Simulation summary

According to PET-OMat-S (machine-learned potential), trigonal Zn₆SSe₅ (P3m1) has a unit-cell volume (12 atoms) of 276.7 Å³. According to r2SCAN meta-GGA, monoclinic KAg₄F₇ (Cm) has a unit-cell volume (24 atoms) of 355.4 Å³. According to HSE06 hybrid DFT, Au2Al (Cmmm) has a unit-cell volume of 198.9 Å³, a number of atoms in the cell of 12 and a volume per atom of 16.57 Å³. At the r2SCAN meta-GGA level, hexagonal Gd2O3 (P-3m1) shows a unit-cell volume (5 atoms) of 71.00 Å³.